DFT results

| formula | symmetry | theory | site magnetic moment (max.) [μ_B] | magnetization [T] | absolute DOS spin polarization at EF [%] |
|---|---|---|---|---|---|
| Lu₂In₃P₅ (lutetium indium phosphide) | Pm | r²SCAN+rVV10 | 0.38 | 0.00 | 0.00 |